{"formula": "NbLu₂KO₆", "sg": "C2/m", "xc": "MACE-MPA-0 (machine-learned potential)", "lowest ω_opt(Γ) (< 0 if imaginary) [cm-1]": 18.88}
{"formula": "Sn₂TiSe₆", "sg": "C2/m", "xc": "r2SCAN+rVV10", "mean energy of the filled selenium 4p states measured from the valence band edge [eV]": -2.35}
{"formula": "BaOHI", "sg": "Pnma", "case": "interstitial H", "xc": "DFT-HSE06", "trap level Et − Ev (+/−) [eV]": 3.50, "trap depth Ec − Et (+/−) [eV]": 1.77}
{"formula": "Ge₂Se₃", "sg": "R-3m", "xc": "r2SCAN+rVV10", "electric field gradient (EFG) Vzz at germanium nuclei [×10²¹ V/m²]": -0.11, "asymmetry parameter η of the Ge EFG tensor": 0.00, "Ge quadrupolar coupling magnitude [MHz]": 0.513, "Ge NQR frequency ν_NQR (highest line) [MHz]": 0.086}
{"formula": "Zn₂(HPO₃)₂·5H₂O", "sg": "P-1", "case": "holes", "xc": "r2SCAN + SOC", "remark": "The holes are so heavy that they may hop rather than move in bands, which the calculation assumes", "thermoelectric power (TEP) at 600 K with doping of 1e+18 per cubic centimetre [μV/K]": 776, "thermoelectric power (TEP) at 600 K with doping of 1e+19 per cubic centimetre [μV/K]": 577, "thermoelectric power (TEP) at 600 K with doping of 1e+20 per cubic centimetre [μV/K]": 379, "thermoelectric power (TEP) at 600 K with doping of 1e+21 per cubic centimetre [μV/K]": 178}
{"formula": "Y₃Si₅/ZnTe (110) contact", "xc": "DFT-r2SCAN", "interface energy per unit area [J/m²]": -0.442}
{"formula": "Ga₂Cu₂TeS₃", "sg": "C2", "case": "N substituting for S, site 2b at 0 0.78 0.5, in the growth that favours it most", "xc": "r2SCAN with HSE06 band edges", "defect formation energy at mid-gap [eV]": 1.68}
{"formula": "wolframite InTaO4", "sg": "P2/c", "case": "+1% biaxial strain in the (001) plane, other dimensions held", "xc": "DFT-r2SCAN", "theoretical band gap [eV]": 4.1}